{"formula": "P4mm BaTiO3(100) on P42/mnm GeO2(100)", "xc": "r2SCAN+rVV10", "work of separation (WoS) [J/m²]": 1.18, "smallest cross-interface atomic separation [angstrom]": 1.81, "potential step due to the interface dipole [eV]": -1.30}